Formula	Space group	Theory	Formation energy [eV per atom]
Pt5NiSb	P4/mmm	SOGGA11	-0.18